Simulation summary

- TaW (Fd-3m, #227): DFT-r2SCAN volume of the unit cell 268.2 Å³, number of atoms in the cell 16
- BaFeRhAs2 (I-4m2, #119): DFT-PBEsol cell volume V 198.7 Å³, number of atoms in the cell 10
- HgB2ZrO6 (R-3, #148): MACE-MPA-0 (machine-learned potential) unit cell volume (hexagonal axes) 355.7 Å³, number of atoms in the cell 30
- Al2C (P-3m1, #164): optB86b-vdW unit-cell volume (Z = 2) 85.12 Å³